First-principles data

* Ruddlesden-Popper rubidium tetrachlorocadmate, mobile electrons: HSE06 + SOC S (900 K, doping 1e+18 cm⁻³) -559 uV/K, S (900 K, doping 1e+19 cm⁻³) -363 uV/K, S (900 K, doping 1e+20 cm⁻³) -180 uV/K